Calculated properties

TaNbPb (P4/nmm, No. 129)
functional: r²SCAN
net magnetic moment: 0.00 μB/formula unit

K3Cr2O2F7 (C2/c, No. 15)
functional: r²SCAN
remark: another spin order may be lower
total spin moment: 4.00 μB per formula unit